Calculated properties

LAK predicts that HfO6SnZn2 in #14 has an electron effective mass m* of 0.30 m_e.
r2SCAN+SOC predicts that FLaS2Sr in #129 has an electron effective mass m* of 0.48 m_e.
DFT (r2SCAN) gives Ba3La2Nb2O15Ti2 in #164 an electron effective mass m* of 1.90 m_e.
DFT (r2SCAN) gives NpO5Pu in #15 an electron effective mass m* of 6.70 m_e.
LDA (VWN) predicts that SrBe2PAs in I4mm has an electron effective mass m* of 0.61 m_e.
r2SCAN+rVV10 predicts that C12H44Cl6N6O4 in #2 has an electron effective mass m* of 1.50 m_e.
DFT (r2SCAN) gives Na4ZrMo4O16 in I41/a an electron effective mass m* of 5.50 m_e.
DFT-PBEsol gives zircon-type hafnium orthosilicate (remark: doubtful) an electron effective mass m* of 4.37 m_e.
r2SCAN+rVV10 gives Ba2LaMnTe5 in #36 an electron effective mass m* of 6.10 m_e.
GAM predicts that CsO8ScTe2 in #164 has an electron effective mass m* of 0.58 m_e.
r2SCAN+rVV10 predicts that Cl10K4OOs2 in #139 has an electron effective mass m* of 8.90 m_e.
r2SCAN+rVV10 gives F2H4MnN2 in #12 an electron effective mass m* of 2.80 m_e.
r2SCAN+rVV10 predicts that Ba2Mg2Sb3 in C2/m has an electron effective mass m* of 0.52 m_e.
PBEsol+SOC predicts that GaSScSe2TeZn in #1 has an electron effective mass m* of 0.79 m_e.
rMS-RPBEl gives C9Fe3O9Te2 in #2 (at 0.5 GPa) an electron effective mass m* of 4.75 m_e.
DFT-PBEsol gives CdN2Zr in #166 an electron effective mass m* of 0.84 m_e.
r2SCAN+U predicts that B6MnO18Sr6Y in #2 has an electron effective mass m* of 40.00 m_e.
DFT (LDA) predicts that Xe in Fm-3m has an electron effective mass m* of 0.33 m_e.
DFT (r2SCAN) gives EuPaO4 in R-3m an electron effective mass m* of 8.70 m_e.
PBEsol+D3(BJ) gives InAl3P3As in Pm an electron effective mass m* of 0.39 m_e.
DFT (r2SCAN) gives CsHoK2O8P2 in #164 an electron effective mass m* of 0.48 m_e.
r2SCAN+D3(BJ)-ATM+SOC predicts that C5H3BrN2O2 in #1 (at 4 GPa) has an electron effective mass m* of 1.71 m_e.
DFT (r2SCAN) predicts that Na2CaSbH in P4/mmm has an electron effective mass m* of 0.39 m_e.
DFT (LDA) predicts that CdIn2O6Si in #148 has an electron effective mass m* of 0.22 m_e.
DFT (r2SCAN) gives AlIn4N5 in #44 an electron effective mass m* of 0.07 m_e.
r2SCAN+rVV10 gives K3LiNp2S6 in C2/m an electron effective mass m* of 11.00 m_e.
DFT (LDA) predicts that O4SrU in #166 (remark: doubtful) has an electron effective mass m* of 4.30 m_e.
hybrid DFT (HSE06) gives pyrite-type N2Si ((001) in-plane biaxial strain of +1.2%) an electron effective mass m* of 0.59 m_e.
DFT (r2SCAN) predicts that Sr2YBiO6 in R-3 has an electron effective mass m* of 0.67 m_e.
r2SCAN+rVV10 predicts that NbO5V in #129 (uniaxially strained by +0.75% along [100]) (remark: doubtful) has an electron effective mass m* of 1.55 m_e.
DFT (r2SCAN) predicts that BBiO9Se3 in #14 has an electron effective mass m* of 2.40 m_e.
r2SCAN+rVV10 predicts that C16H19BrO3 in #2 has an electron effective mass m* of 38.00 m_e.